Task: estimate the HSE06 result for As3Ge2Si in C2/m.
Answer: calculated band gap E_g 1.10 eV